First-principles data

Formula; System; Functional; Remark; (-/0) defect level above the top of the valence band [eV]
amorphous Ga2O3; Ti on Ga's site, mean over sites; r2SCAN; "the same calculation in HSE06 failed its lab check; a learned potential made the glass; only 1 of 6 sites gave a value"; 3.66